AlAs5In4 (space group C2, monoclinic) by DFT-HSE06 → conventional cell volume (40 atoms) 1090 Å³, volume per atom 27.24 Å³
CsPdBr3 (space group C2/m) by r²SCAN+D3(BJ)-ATM → conventional cell volume 721.6 Å³, number of atoms in the cell 20
HfTaMn4 (space group F-43m) by DFT-r2SCAN → conventional cell volume (24 atoms) 345.1 Å³
CaClO2Sb (space group Cmcm, orthorhombic) by DFT-r2SCAN → conventional cell volume (20 atoms) 344.6 Å³, volume per atom 17.23 Å³
Al8Mn4U (space group I4/mmm, tetragonal) by MACE-MPA-0 (machine-learned potential) → conventional cell volume 389.3 Å³, number of atoms in the cell 26
SbSn6Ti10 (space group P-31m, trigonal) by DFT-r2SCAN → conventional cell volume 324.5 Å³, number of formula units Z 1
Au2Sn3 (space group P63/mmc) by DFT-r2SCAN → conventional cell volume (Z = 2) 243.3 Å³
Nb2PtS4Se2 (space group C2/m, monoclinic) by r²SCAN+D3(BJ) → conventional cell volume 362.6 Å³, number of atoms in the cell 18
Ba3OP2Zn (space group P4/mmm, tetragonal) by DFT-r2SCAN → conventional cell volume 219.0 Å³, number of atoms in the cell 7
Ge4Si7Sn (space group Cm, monoclinic) by DFT (LDA) → conventional cell volume (24 atoms) 520.8 Å³
Au2NaO4P (space group I-42m, tetragonal) by DFT-r2SCAN → conventional cell volume (Z = 2) 216.3 Å³, volume per atom 13.52 Å³
NaO (space group P4_2/mmc, tetragonal) by PET-OMAD-S (machine-learned potential) → conventional cell volume (4 atoms) 64.54 Å³